First-principles data

Crystal; Space group; System; Functional; Result
elpasolite TiNaK₂F₆; -; -; PBE; "volumetric mass density 2.82 g/cm3; energy relative to competing phases -22 meV per atom; atomization energy per atom 4.56 eV/atom"
NiRuGeSi; P2₁; -; PBEsol; "min. Si–1NN distance 2.402 Å; longest Si bond length in the first coordination shell 2.976 Å"
Os₂Re₂P; P6₃/mmc; -; PBE; volume 14.1 Å^3/atom
Sr₂NH; R3̄m; +2.4% strain applied along the [112̄0] axis; vdW-DF-cx; volume 19.7 Å^3/atom
Li2CoSiO4; Pc; -; r2SCAN+U; "volumetric mass density 3.34 g/cm3; energy relative to competing phases -32 meV per atom"
CrAgTe₂; R3m; -; HSE06; HSE06 band gap 0.47 eV
BaLiSb; F4̄3m; -; r²SCAN; "volumetric mass density 3.81 g/cm3; energy relative to competing phases 205 meV per atom; atomization energy per atom 3.00 eV/atom"
Bi₃Ac₄Po; I4/mmm; -; isotropic Eliashberg theory in PBEsol; isotropic Migdal–Eliashberg critical temperature 0.0 K